Simulation summary

r2SCAN+U gives MgNi₂TeO₆ in P2₁/c, monoclinic a constant-volume heat capacity at 50 K of 22 J/(mol K), a constant-volume heat capacity at 100 K of 70 J/(mol K), a constant-volume heat capacity at 200 K of 145 J/(mol K), a constant-volume heat capacity at 298 K of 186 J/(mol K), a constant-volume heat capacity at 600 K of 230 J/(mol K) and a constant-volume heat capacity at 1000 K of 242 J/(mol K).
PBEsol+DMFT gives WIr₂Co in Amm2, orthorhombic a linear specific heat coefficient γ of 11.436 mJ/(mol K²).